DFT results

crystal, symmetry, case, theory, cleavage energy [J/m2]
PdF4, Cmce, "sheet, 3 layers", r2SCAN+D3(BJ)-ATM, 0.26
PbSnS2, P21/c, "sheet, 2 layers", r2SCAN+rVV10, 0.55
MnCr2O8, P-3, "sheet, 1 layer", r2SCAN+rVV10, 0.30